compound & space group & method & remark & conventional cell volume [Å³] & number of formula units Z & volume per atom [Å³] \\
\hline
Ir5Ni3Ge4 & Pmm2 & SevenNet-0 (machine-learned potential) & doubtful: it relaxed to a cell whose proportions differ from the given one's by over 8% & 167.0 & 1 & 13.92 \\